Simulation summary

1. MgMoO4·H2O (#2): r2SCAN isochoric heat capacity C_V at T = 50 K 23.4 J/(mol K), isochoric heat capacity C_V at T = 100 K 63.0 J/(mol K), isochoric heat capacity C_V at T = 200 K 117.9 J/(mol K), isochoric heat capacity C_V at T = 298 K 146.7 J/(mol K), isochoric heat capacity C_V at T = 600 K 183.6 J/(mol K), isochoric heat capacity C_V at T = 1000 K 199.8 J/(mol K)